V6FeGa [Amm2] was studied in r²SCAN, where its hull distance equals 71 meV atom⁻¹, its cohesive energy of the solid equals 4.55 eV/atom, its density of states at the Fermi level equals 0.78 per eV per atom, its unrenormalized Sommerfeld coefficient γ_0 equals 14.72 mJ/(mol K²) and its calculated density equals 6.82 g/cc.
BiCa2As2 [P4/mbm] was studied in r2SCAN+rVV10, where its hull distance equals 89 meV atom⁻¹, its cohesive energy of the solid equals 3.56 eV/atom, its density of states at the Fermi level equals 0.29 per eV per atom, its unrenormalized Sommerfeld coefficient γ_0 equals 3.40 mJ/(mol K²), its calculated density equals 5.75 g/cc and its E_form (SOC) equals -0.924 eV/atom.
AuCo2Y6 [Immm] was studied in r²SCAN, where its hull distance equals 42 meV atom⁻¹, its cohesive energy of the solid equals 4.42 eV/atom, its density of states at the Fermi level equals 0.89 per eV per atom, its unrenormalized Sommerfeld coefficient γ_0 equals 18.99 mJ/(mol K²), its calculated density equals 6.37 g/cc and its E_form (SOC) equals -0.257 eV/atom.
Al2ZnSe2S2 [C2] was studied in r²SCAN, where its lattice vibrational entropy at 50 K equals 20.3 J/(mol K), its lattice vibrational entropy at 100 K equals 63.0 J/(mol K), its lattice vibrational entropy at 200 K equals 140.7 J/(mol K), its lattice vibrational entropy at 298 K equals 198.8 J/(mol K), its lattice vibrational entropy at 600 K equals 312.9 J/(mol K) and its lattice vibrational entropy at 1000 K equals 400.4 J/(mol K).